{"compound": "ErHg3", "space_group": "P63/mmc", "method": "DFT-r2SCAN", "Fermi-level DOS including spin-orbit effects [per eV per atom]": 0.48}
{"compound": "ordered Mg0.4Hg0.4Zn0.2S", "space_group": "#119", "method": "DFT-r2SCAN", "average electron effective mass [m0]": 0.19}
{"compound": "NbMnIrAl", "space_group": "#216", "system": "Al-site Ga, 25% Ga doping", "method": "DFT-r2SCAN", "remark": "doubtful: the average over energy may be far from the value at the Fermi level itself, and can even change the other way", "D(E) averaged from about 0.4 eV below to about 0.4 eV above EF [states/eV per atom]": 0.133}
{"compound": "NaLi2(NH)(NH2)", "space_group": "#6", "method": "DFT-r2SCAN", "average Bader charge of Na [e]": 0.84, "average Bader charge of Li [e]": 0.87, "average Bader charge of N [e]": -1.65, "average Bader charge of H [e]": 0.24}
{"compound": "ordered NiIn0.5Al0.5", "space_group": "#123", "method": "DFT-r2SCAN", "unscreened intraband plasma energy [eV]": 6.66, "unscreened plasma energy (minimum over polarisation directions) [eV]": 6.24, "lowest plasmon energy ħω_pl [eV]": 14.75, "opaque-surface solar absorptance α_sol [%]": 41, "visible light transmittance of a 10 nm film [%]": 29, "bandwidth of hyperbolic dispersion [eV]": 0.00}
{"compound": "LiYO2", "space_group": "#129", "method": "DFT-r2SCAN", "bulk modulus B0 [GPa]": 122}
{"compound": "(110)-oriented Mg2VRh5B2 surface", "space_group": "#127", "system": "terminated by half a layer of Rh, with Mg2Rh2B2 beneath", "method": "DFT-r2SCAN", "work function [eV]": 4.18}
{"compound": "Pnma Nd2S3 (101) grown on Pm-3m BaSnO3 (110)", "method": "r2SCAN+rVV10", "interfacial work of separation [J m⁻²]": 1.23, "shortest nearest-neighbour distance across the interface [Å]": 2.33, "interface dipole potential step ΔV [eV]": -0.173}
{"compound": "Ba2AgAu3Sn4", "space_group": "P-4m2", "method": "DFT-r2SCAN", "plasma energy [eV]": 4.74, "Fermi velocity vF (rms) [×10⁵ m/s]": 7.60, "figure of merit ρ0λ [×10⁻¹⁶ Ω m²]": 17.1, "minimum plasma frequency [eV]": 3.69, "max. plasma freq. [eV]": 5.18, "ρλ product along the best axis [×10⁻¹⁶ Ω m²]": 14.1}
{"compound": "Ac3Os2O10", "space_group": "#12", "method": "DFT-r2SCAN", "DOS(EF) [per eV per atom]": 0.28}
{"compound": "(01-15)-oriented La4Bi3Te surface", "space_group": "#166", "method": "r2SCAN+rVV10", "surface energy [J m⁻²]": 0.80}
{"compound": "CrOF", "space_group": "Pmmn", "method": "r2SCAN+U+rVV10", "largest on-site spin moment (sphere-integrated) [μ_B]": 2.45}